{"compound": "rhombohedral NaFeO2 (sodium iron oxide)", "space_group": "R32", "method": "DFT-r2SCAN", "unit cell volume (hexagonal axes) [Å³]": 582.1, "number of formula units Z": 9}
{"compound": "triclinic YCu8Mn7O16 (yttrium copper manganese oxide)", "space_group": "P-1", "method": "r2SCAN+U", "unit cell volume [Å³]": 385.3, "number of formula units Z": 1}
{"compound": "trigonal VSnTe4 (vanadium tin telluride)", "space_group": "P-3m1", "method": "PBE+D3(BJ)", "unit cell volume (12 atoms) [Å³]": 326.9}
{"compound": "LiCd2InS4", "space_group": "Cm", "method": "r2SCAN+rVV10", "unit cell volume (Z = 2) [Å³]": 381.1, "volume per atom [Å³]": 23.82}